Simulation summary

Task: estimate the r²SCAN with HSE06 band edges result for LaRu₂ on an O-terminated diamond(100) substrate (remark: this method failed its lab check).
Answer: electron barrier 4.32 eV and hole barrier 0.98 eV

Task: estimate the r²SCAN+rVV10 with HSE06 band edges result for Fm-3m Ni(110) on P42/mnm GeO2(100) (remark: this method failed a lab check: a barrier's change between two metals on one substrate).
Answer: electron barrier 0.82 eV and hole barrier 2.93 eV

Task: estimate the r²SCAN+rVV10 with HSE06 band edges result for TmTl(100) (Pm-3m)/WO₃(001) (P4/nmm) (remark: this method failed a lab check: a barrier's change between two metals on one substrate; 4f levels left out).
Answer: electron barrier -1.06 eV and hole barrier 2.73 eV

Task: estimate the r²SCAN+rVV10 with HSE06 band edges result for Fd-3m NdPt2(100) on Pnma SrSnO3(010) (remark: this method failed a lab check: a barrier's change between two metals on one substrate; 4f levels left out).
Answer: electron barrier -0.0173 eV and hole barrier 3.59 eV

Q: What does r²SCAN with HSE06 band edges give for VSi2 on Si(001), with segregated Ca (remark: this method failed its lab check)?
A: The electron barrier is 0.42 eV and the hole barrier is 0.69 eV.

Task: estimate the r²SCAN+rVV10 with HSE06 band edges result for 1L arsenene contacted by Re(0001) (remark: this method failed a lab check: a barrier's change between two contacts, against spectra).
Answer: electron barrier 0.697 eV and hole barrier 1.407 eV

Q: What does r²SCAN+rVV10 with HSE06 band edges give for Tl(0001) on top of TiO₂(101) (anatase structure)?
A: The electron barrier is 0.186 eV.

Q: What does r²SCAN with HSE06 band edges give for α-FeSi₂ on a H-terminated diamond(100) substrate (remark: this method failed its lab check)?
A: The electron barrier is 2.57 eV and the hole barrier is 2.73 eV.

Task: estimate the r²SCAN+rVV10 with HSE06 band edges result for Fm-3m Cu(100) on Fd-3m Ge(100) (remark: this method failed a lab check: a barrier's change between two metals on one substrate).
Answer: electron barrier 0.632 eV and hole barrier 0.0394 eV
In the lab, Cu on Ge shows a Schottky barrier for electrons of 0.51 eV (n-type, current-voltage).

Q: What does r²SCAN+rVV10 with HSE06 band edges give for NiB(010) (Cmcm)/SnO₂(110) (P4₂/mnm) (remark: this method failed a lab check: a barrier's change between two metals on one substrate)?
A: The electron barrier is -0.268 eV and the hole barrier is 3.12 eV.

Q: What does r²SCAN with hybrid band edges give for a-Ti₀.₆Hf₀.₄O₂ in contact with Si (remark: a learned potential made the glass; this method failed its lab check)?
A: The electron barrier is 0.30 eV and the hole barrier is 3.497 eV.

Q: What does r²SCAN with HSE06 band edges give for Pd₃Pb on a β-Ga₂O₃(001) substrate (remark: this method failed its lab check)?
A: The electron barrier is 1.05 eV and the hole barrier is 3.14 eV.

Task: estimate the r²SCAN+rVV10 with HSE06 band edges result for P63/mmc CrSb(0001) on I222 Ag2BaSnSe4(010) (remark: this method failed a lab check: a barrier's change between two metals on one substrate).
Answer: electron barrier 0.172 eV and hole barrier 0.701 eV

Task: estimate the r²SCAN+rVV10 with HSE06 band edges result for Mo₂N(100) (I4₁/amd)/K₂Se(110) (Fm-3m) (remark: this method failed a lab check: a barrier's change between two metals on one substrate).
Answer: electron barrier 0.25 eV and hole barrier 2.71 eV

Task: estimate the r²SCAN+rVV10 with HSE06 band edges result for Ta(110) on top of ZrO₂(001) (baddeleyite structure).
Answer: electron barrier 1.02 eV

Task: estimate the r²SCAN+rVV10 with HSE06 band edges result for VN(100) (Fm-3m)/AlP(100) (F-43m) (remark: this method failed a lab check: a barrier's change between two metals on one substrate).
Answer: electron barrier 1.06 eV and hole barrier 1.20 eV

Q: What does DFT-r2SCAN give for interfacial boron impurity on silicon lattice sites, TiSi(010) on Si(110) (1.59·10¹⁴ at./cm²) (remark: an idealized interface; this method failed its lab check)?
A: The electron barrier is 0.32 eV and the hole barrier is 0.46 eV.

Task: estimate the r²SCAN+rVV10 with HSE06 band edges result for Ag(111) (Fm-3m)/KLaTe₂(10-14) (R-3m) (remark: this method failed a lab check: a barrier's change between two metals on one substrate).
Answer: electron barrier 0.44 eV and hole barrier 1.52 eV

Task: estimate the r²SCAN with HSE06 band edges result for TiP on a ZnO(0001) substrate (remark: this method failed its lab check).
Answer: electron barrier -0.95 eV and hole barrier 3.44 eV

Q: What does r²SCAN+rVV10 with HSE06 band edges give for Ni₃Sn₄(100) (C2/m)/Sb₂S₃(101) (Pnma) (remark: this method failed a lab check: a barrier's change between two metals on one substrate)?
A: The electron barrier is 0.861 eV and the hole barrier is 0.924 eV.

Q: What does r²SCAN with hybrid band edges give for amorphous La0.6Hf0.4O1.7 on GaN (remark: a learned potential made the glass; this method failed a lab check: barrier for electrons)?
A: The electron barrier is 1.77 eV.

Task: estimate the r²SCAN with HSE06 band edges result for TiCu on a Si(111) substrate (remark: this method failed its lab check).
Answer: electron barrier 0.28 eV and hole barrier 0.84 eV

Task: estimate the r²SCAN+rVV10 with HSE06 band edges result for NdZn(110) (Pm-3m)/La₂Zr₂O₇(110) (Fd-3m) (remark: this method failed a lab check: a barrier's change between two metals on one substrate; 4f levels left out).
Answer: electron barrier 1.21 eV and hole barrier 4.33 eV

Q: What does r²SCAN with HSE06 band edges give for Tl on an α-Ga₂O₃(11-20) substrate (remark: this method failed its lab check)?
A: The electron barrier is 1.77 eV and the hole barrier is 2.86 eV.

Task: estimate the r²SCAN with HSE06 band edges result for GdSi₂ on a SiGe(110) substrate (remark: 4f levels left out).
Answer: electron barrier 0.91 eV and hole barrier 0.12 eV

Task: estimate the r²SCAN with HSE06 band edges result for NiSi2 on CdS(10-10) (remark: this method failed a lab check: a barrier's change between two contacts on one III–V crystal; this method failed a lab check: a barrier's change between two nitrides or other such compounds on Si or Ge).
Answer: electron barrier 0.419 eV and hole barrier 1.74 eV

Task: estimate the r²SCAN+rVV10 with HSE06 band edges result for P42/mnm RuO2(100) on P41212 TeO2(101) (remark: this method failed a lab check: a barrier's change between two metals on one substrate).
Answer: electron barrier 2.18 eV and hole barrier 1.95 eV

Task: estimate the r²SCAN+rVV10 with HSE06 band edges result for monolayer GaS on NiAl(110) (remark: this method failed a lab check: a barrier's change between two contacts, against spectra).
Answer: electron barrier 1.10 eV and hole barrier 2.17 eV

Q: What does r²SCAN+rVV10 with HSE06 band edges give for 1L TiS₃ contacted by ZrSiSe (remark: this method failed a lab check: a barrier's change between two contacts, against spectra)?
A: The electron barrier is 0.367 eV and the hole barrier is 0.748 eV.

Task: estimate the r²SCAN+rVV10 with HSE06 band edges result for 1L PtTe₂ contacted by Cu(110) (remark: this method failed a lab check: a barrier's change between two contacts, against spectra).
Answer: electron barrier 0.700 eV and hole barrier -0.0493 eV

Q: What does r²SCAN+rVV10 with HSE06 band edges give for Nb₃S₄(11-20) (P6₃/m)/BaHI(001) (P4/nmm) (remark: this method failed a lab check: a barrier's change between two metals on one substrate)?
A: The electron barrier is 1.56 eV and the hole barrier is 1.93 eV.

Q: What does r²SCAN with HSE06 band edges give for PtBi₂ on a 6H-SiC(000-1) substrate (remark: this method failed its lab check)?
A: The electron barrier is 1.38 eV and the hole barrier is 1.53 eV.